Calculated properties

crystal	symmetry	case	theory	remark	result
tetragonal Pt₄SrZn₈	I4/mmm, #139	-	r²SCAN	-	shear modulus 44.2 GPa; Young's modulus 118 GPa; Poisson ratio 0.34; density 10.9 g/cm³; hydrostatic bulk modulus 120 GPa; universal anisotropy index 1.3
MoSi2N4 on MoS2	-	-	r2SCAN+rVV10	-	binding energy 19.3 meV/Å²; spacing 3.32 Å; interface dipole -0.130 eV
tetragonal Ba₂KO₁₀Ta₃	P4/mmm, #123	-	r²SCAN	-	distance to the next valence band 0.00 eV
tetragonal Hf₂Ni₄Sb₄Ti	I4̄2m, #121	hole transport	r2SCAN+SOC	The undoped crystal's own electrons and holes change the coefficient by 10 μV/K or more up to 10¹⁸ per cm³ at 600 K and up to 10¹⁹ at 900 K, and the second set's often at heavier doping and lower temperature too. Those values hang on the gap, and on giving electrons and holes the same relaxation time. HSE06 gives these bands a gap of 0.73 eV	highest power factor over relaxation time (300 K) 14 ×10¹⁰ W/(m K² s); highest power factor over relaxation time (600 K) 37 ×10¹⁰ W/(m K² s); highest power factor over relaxation time (900 K) 54 ×10¹⁰ W/(m K² s)
hexagonal CuGd₃S₇Sn	P6₃, #173	600 K	r²SCAN	-	lattice thermal conductivity (a) 0.62 W/(m K); lattice thermal conductivity (b) 0.62 W/(m K); lattice thermal conductivity (c) 0.77 W/(m K)
rhombohedral Pd₃SSeTl₂	R3m, #160	-	HSE06	-	formation energy -0.47 eV/atom
InGa3Sb17	P3m1	-	r2SCAN+rVV10	-	volume 29.8 Å³/atom
double perovskite MnNiO₆Tb₂	-	600 K	r2SCAN+U	-	lattice thermal conductivity 3.6 W/(m K); isotopically pure lattice thermal conductivity 3.6 W/(m K); lattice thermal conductivity in 100 nm grains 2.8 W/(m K); lattice thermal diffusivity 1.0 mm²/s; isochoric heat capacity 3.54 MJ/(m³ K); heat capacity weighted anharmonic linewidth percent of frequency 3.7
cubic NSc₃Zn	Pm3̄m, #221	-	r²SCAN	-	density of states within about 0.4 eV of the Fermi level 0.683 states/eV per atom
Ag3PSe4	I-42m	holes	r2SCAN+SOC	The undoped crystal's own electrons and holes change the coefficient by 10 μV/K or more up to 10¹⁸ per cm³ at 600 K and up to 10¹⁹ at 900 K, and the second set's often at heavier doping and lower temperature too. Those values, of which some even have their sign reversed, hang on the gap, and on giving electrons and holes the same relaxation time. r2SCAN usually makes a gap too narrow. HSE06 gives these bands a gap of 1.29 eV	highest power factor over relaxation time (300 K) 33 ×10¹⁰ W/(m K² s); highest power factor over relaxation time (600 K) 65 ×10¹⁰ W/(m K² s); highest power factor over relaxation time (900 K) 76 ×10¹⁰ W/(m K² s)
TeS2	C2	electrons	r2SCAN+SOC	The undoped crystal's own electrons and holes change the coefficient by 10 μV/K or more up to 10¹⁸ per cm³ at 900 K, and the second set's often at heavier doping and lower temperature too. Those values hang on the gap, and on giving electrons and holes the same relaxation time. r2SCAN usually makes a gap too narrow. HSE06 gives these bands a gap of 1.77 eV	highest power factor over relaxation time (300 K) 9.4 ×10¹⁰ W/(m K² s); highest power factor over relaxation time (600 K) 32 ×10¹⁰ W/(m K² s); highest power factor over relaxation time (900 K) 58 ×10¹⁰ W/(m K² s)
orthorhombic Co₂MnZn	Imm2, #44	-	r²SCAN	-	width of hyperbolic range 0.00 eV; mean interband ε2 from 800 to 2500 nm 21
orthorhombic CaCuLaRh	Amm2, #38	-	r²SCAN	-	electrons per atom (filled shells, Cu 3d) 9.8; band centre from the Fermi level (filled shells, Cu 3d) -3.10 eV
monoclinic CaCl₄K₂	C2/m, #12	-	HSE06	-	computed band gap 6.47 eV
orthorhombic Al₂Ir₂NiTi₃Zn	Amm2, #38	-	LDA	-	density of states within about 0.2 eV of the Fermi level 0.595 states/eV per atom
Co8NiPd	P4/m	u: 7.0, double counting: fixed, bands: pbesol, kelvin: 600	PBEsol+DMFT at 600 K with U = 7 eV and a fixed double counting, paramagnetic	-	paramagnet's gap by DMFT 0.0 eV; mass enhancement by DMFT 4.09; electronic heat capacity coefficient γ by DMFT, per formula unit 431.3 mJ/(mol K²); paramagnet's largest lasting local moment along one axis by DMFT 1.31 μB; largest instantaneous local moment along one axis by DMFT 1.78 μB